First-principles data

- Fe₃CoAl₂ (P3̄m1, #164): r2SCAN meta-GGA conventional cell volume 71.58 Å³, number of atoms in the cell 6
- V₂Sn (I4/mmm, #139): HSE06 hybrid DFT unit cell volume 92.52 Å³, number of atoms in the cell 6, volume per atom 15.42 Å³
- Fe₂Ni₃ (C2/m, #12): r2SCAN meta-GGA volume of the conventional unit cell (10 atoms) 110.4 Å³
- Na₂Co₂(C₂O₄)₃·2H₂O (P2₁/c, #14): r²SCAN+U+rVV10 cell volume V 609.8 Å³, number of atoms in the cell 56
- β-trisilicon tetranitride (P6₃/m, #176): non-SCC DFTB (tight binding) cell volume V (14 atoms) 146.5 Å³, volume per atom 10.46 Å³
- CrC₄ (P4/mnc, #128): SCAN+rVV10 conventional cell volume (Z = 2) 95.51 Å³
- RbMgH₂F (P4/mmm, #123): PBEsol+D3(BJ)-ATM volume of the conventional unit cell (Z = 1) 65.03 Å³
- Y3Co7Al2 (R-3m): r2SCAN meta-GGA unit-cell volume (hexagonal axes, 36 atoms) 545.8 Å³, volume per atom 15.16 Å³
- Mg₅CdS₆ (Cm, #8): DFT (PBEsol) unit cell volume 549.4 Å³, number of formula units Z 2, volume per atom 22.89 Å³
- PGO (P3, #143): DFT (PBEsol) unit cell volume (Z = 3) 972.4 Å³
- Rb₂V₂F₁₁ (I4/mmm, #139): r2SCAN meta-GGA unit cell volume (30 atoms) 537.3 Å³
- BiCuO3 (P21/c): r2SCAN meta-GGA unit cell volume 272.2 Å³, number of formula units Z 4, volume per atom 13.61 Å³